{"formula": "cubic Ag (111)/orthorhombic As2O5 (101) interface", "xc": "r²SCAN+rVV10", "shortest distance across [Å]": 2.26, "interface dipole [eV]": -1.24}
{"formula": "NbVS4", "sg": "Pm", "xc": "r²SCAN + SOC", "orbital moments (spins along [1 0 −0.02], V) [μB]": -0.007, "orbital moments (spins along b, V) [μB]": -0.005}
{"formula": "La6Al2O", "sg": "Fm-3m", "xc": "DFT (PBEsol)", "remark": "without LO-TO splitting", "highest zone-center phonon [cm⁻¹]": 280}
{"formula": "CuCo4GaS8", "sg": "F-43m", "xc": "r2SCAN meta-GGA", "powder d [pm/V]": 23.3, "largest d with pump and harmonic polarised alike [pm/V]": 31.9, "refractive index": 3.743, "Miller ratio [pm/V]": 0.011}
{"formula": "Hf2VPt", "sg": "P4/mmm", "xc": "vdW-DF2", "remark": "doubtful: it includes the strain energy of another functional's geometry", "formation energy [eV per atom]": -0.48}
{"formula": "Ba3Nb2O7", "sg": "I4/mmm", "xc": "r2SCAN meta-GGA", "product of λ and the phonons' mean square energy [meV²]": 378, "logarithmic mean energy of the phonons that couple in r2SCAN, with any correction for spin-orbit coupling [meV]": 32.0}
{"formula": "La2Pd4In3", "sg": "Cmce", "xc": "r2SCAN meta-GGA", "nearest neighbours (Pd–In) [Å]": 2.72, "nearest neighbours (La–Pd) [Å]": 2.93}
{"formula": "Mg2In6Ga", "sg": "C2/m", "xc": "r2SCAN meta-GGA", "states at the Fermi level per eV per atom of its element (In 5s)": 0.12, "states at the Fermi level per eV per atom of its element (In 5p)": 0.34, "states at the Fermi level per eV per atom of its element (Ga 4s)": 0.10, "states at the Fermi level per eV per atom of its element (Ga 4p)": 0.35}
{"formula": "Zr2Co2SnTe", "sg": "P-4m2", "case": "temperature: 300", "xc": "HSE06 hybrid DFT", "lattice thermal conductivity along c at 300 K by the Boltzmann equation in HSE06 [W/(m K)]": 22.08}
{"formula": "Pt9Cu3B5", "sg": "P-62m", "xc": "r²SCAN + SOC", "remark": "The undoped crystal's own electrons and holes change the coefficient by 10 μV/K or more up to 10²¹ per cm³ at 300 K, up to 10²¹ at 600 K and up to 10²¹ at 900 K, and the second set's often at heavier doping and lower temperature too. Those values, of which some even have their sign reversed, hang on the overlap, and on giving electrons and holes the same relaxation time. r2SCAN can close a real gap. HSE06 gives these bands no gap", "undoped Seebeck coefficient (a, 300 K) [μV/K]": -11, "undoped Seebeck coefficient (a, 600 K) [μV/K]": -22, "undoped Seebeck coefficient (a, 900 K) [μV/K]": -31, "undoped Seebeck coefficient (c, 300 K) [μV/K]": -12, "undoped Seebeck coefficient (c, 600 K) [μV/K]": -20, "undoped Seebeck coefficient (c, 900 K) [μV/K]": -24}
{"formula": "Pr2Ta2O7Cl2", "sg": "C2/m", "case": "at 600 K", "xc": "r2SCAN meta-GGA", "frequency below which heat is carried (50%) [cm-1]": 70, "frequency below which heat is carried (90%) [cm-1]": 284}
{"formula": "BaCd(SO4)2", "sg": "C2/m", "xc": "r2SCAN meta-GGA", "r2SCAN gap without the coupling [eV]": 5.13}